Simulation summary

compound, symmetry, theory, result
Ba₃Bi₂(PO₄)₄, C2/c, r2SCAN meta-GGA, Bi-site Vzz -37.6 ×10²¹ V/m²; asymmetry parameter of the electric field gradient at Bi 0.59; magnitude of the Bi quadrupole coupling constant 384 MHz; highest ν_NQR(Bi) 62.2 MHz
Na2Au, I4/mcm, r2SCAN meta-GGA, maximum ρλ over the transport axes 24.7 ×10⁻¹⁶ Ω m²